Calculated properties

| compound | symmetry | theory | remark | result |
|---|---|---|---|---|
| Ca4 Hf4 O11 | Pm | r²SCAN | signs depend on the cell's orientation | Pockels tensor component r33 1.21 pm/V; Pockels tensor component r62 0.81 pm/V; Pockels tensor component r21 0.80 pm/V; Pockels tensor component r23 -0.14 pm/V |
| Ag2 Ca1 Ge1 S4 | I222 | r²SCAN | signs depend on the cell's orientation | Pockels tensor component r63 2.97 pm/V; Pockels tensor component r41 2.56 pm/V; Pockels tensor component r52 1.59 pm/V |
| Al1 Ga1 Mg1 Se2 Te2 | C2 | r²SCAN and r²SCAN+rVV10 | signs depend on the cell's orientation | Pockels tensor component r43 3.66 pm/V; Pockels tensor component r61 -3.46 pm/V; Pockels tensor component r12 -3.36 pm/V; Pockels tensor component r32 2.89 pm/V; Pockels tensor component r22 -0.54 pm/V; Pockels tensor component r52 -0.38 pm/V |
| Sr3Al3NbSi2O14 | P321 | r²SCAN | signs depend on the cell's orientation | Pockels tensor component r11 0.66 pm/V; Pockels tensor component r41 -0.15 pm/V |
| Rb3Ta(O2)4 | I-42m | r²SCAN | signs depend on the cell's orientation | Pockels tensor component r63 1.71 pm/V; Pockels tensor component r41 0.25 pm/V |
| Ca5 Ga6 O14 | Cmc2₁ | r²SCAN | signs depend on the cell's orientation | Pockels tensor component r42 0.56 pm/V; Pockels tensor component r13 0.34 pm/V; Pockels tensor component r51 0.13 pm/V; Pockels tensor component r33 -0.10 pm/V; Pockels tensor component r23 -0.04 pm/V |
| MoTeSe | R3m | r²SCAN and r²SCAN+rVV10 | signs depend on the cell's orientation | Pockels tensor component r33 8.00 pm/V; Pockels tensor component r51 0.37 pm/V; Pockels tensor component r13 0.25 pm/V; Pockels tensor component r22 -0.07 pm/V |
| orthorhombic AgInS₂ | - | r²SCAN | signs depend on the cell's orientation | Pockels tensor component r33 -3.60 pm/V; Pockels tensor component r23 2.04 pm/V; Pockels tensor component r13 1.85 pm/V; Pockels tensor component r51 1.68 pm/V; Pockels tensor component r42 1.61 pm/V |
| Ca1 Ga3 La1 S7 | P2₁ | r²SCAN | signs depend on the cell's orientation | Pockels tensor component r61 -0.19 pm/V; Pockels tensor component r41 -0.04 pm/V |
| Se1 Te2 Zn3 | Cc | r²SCAN and r²SCAN+rVV10 | signs depend on the cell's orientation | Pockels tensor component r23 -1.78 pm/V; Pockels tensor component r13 -1.74 pm/V; Pockels tensor component r31 0.02 pm/V; Pockels tensor component r53 0.01 pm/V |
| InAlSnF6 | Cm | r²SCAN and r²SCAN+rVV10 | signs depend on the cell's orientation | Pockels tensor component r21 -1.99 pm/V; Pockels tensor component r51 1.93 pm/V; Pockels tensor component r31 -1.48 pm/V; Pockels tensor component r53 0.58 pm/V |
| Al1 Ga1 S5 Sr2 | Cmc2₁ | r²SCAN | signs depend on the cell's orientation | Pockels tensor component r13 1.35 pm/V; Pockels tensor component r51 0.96 pm/V; Pockels tensor component r42 -0.89 pm/V; Pockels tensor component r23 0.39 pm/V; Pockels tensor component r33 0.36 pm/V |
| Ag3 Nb1 S4 | P4̄3m | r²SCAN and r²SCAN+rVV10 | signs depend on the cell's orientation | Pockels tensor component r41 0.40 pm/V |
| Ti2Ru3Sb2 | R3m | r²SCAN | signs depend on the cell's orientation | Pockels tensor component r33 -1.11 pm/V; Pockels tensor component r51 0.72 pm/V; Pockels tensor component r13 0.32 pm/V; Pockels tensor component r22 -0.26 pm/V |
| Zn2Sn3O8 | P63mc | r²SCAN | signs depend on the cell's orientation | Pockels tensor component r33 1.28 pm/V; Pockels tensor component r51 -0.59 pm/V; Pockels tensor component r13 -0.50 pm/V |
| Lu3TaO7 | C2221 | r²SCAN | signs depend on the cell's orientation | Pockels tensor component r41 0.77 pm/V; Pockels tensor component r63 -0.69 pm/V; Pockels tensor component r52 0.08 pm/V |
| Al2Si2O5(OH)4 | P1 | r²SCAN and r²SCAN+rVV10 | signs depend on the cell's orientation | Pockels tensor component r61 0.15 pm/V; Pockels tensor component r32 0.14 pm/V; Pockels tensor component r21 -0.11 pm/V; Pockels tensor component r43 -0.08 pm/V; Pockels tensor component r12 -0.06 pm/V; Pockels tensor component r31 -0.05 pm/V |
| melilite-type Pr₂Be₂GeO₇ | - | r²SCAN | signs depend on the cell's orientation | Pockels tensor component r63 -0.19 pm/V; Pockels tensor component r41 -0.09 pm/V |
| Ba2SrBi2 | Cmc21 | r²SCAN and r²SCAN+rVV10 | signs depend on the cell's orientation | Pockels tensor component r23 7.31 pm/V; Pockels tensor component r42 3.78 pm/V; Pockels tensor component r13 2.85 pm/V; Pockels tensor component r51 -0.55 pm/V; Pockels tensor component r33 -0.31 pm/V |
| γ-SeO₂ | Pmc2₁ | r²SCAN and r²SCAN+rVV10 | signs depend on the cell's orientation | Pockels tensor component r51 -9.70 pm/V; Pockels tensor component r33 -8.51 pm/V; Pockels tensor component r13 -3.20 pm/V; Pockels tensor component r42 -2.41 pm/V; Pockels tensor component r23 0.37 pm/V |
| Ba1 Cu2 S3 Se1 Si1 | P1 | r²SCAN | signs depend on the cell's orientation | Pockels tensor component r33 0.37 pm/V; Pockels tensor component r51 0.23 pm/V; Pockels tensor component r42 0.14 pm/V; Pockels tensor component r52 -0.11 pm/V; Pockels tensor component r21 0.10 pm/V; Pockels tensor component r62 0.03 pm/V |
| Mg4Te3S | Pmm2 | r²SCAN and r²SCAN+rVV10 | signs depend on the cell's orientation | Pockels tensor component r13 -0.88 pm/V; Pockels tensor component r51 -0.76 pm/V; Pockels tensor component r42 0.64 pm/V; Pockels tensor component r23 0.47 pm/V; Pockels tensor component r33 -0.12 pm/V |
| Ag2 Ba1 Ge1 S4 | I222 | r²SCAN | signs depend on the cell's orientation | Pockels tensor component r52 4.41 pm/V; Pockels tensor component r41 4.24 pm/V; Pockels tensor component r63 2.49 pm/V |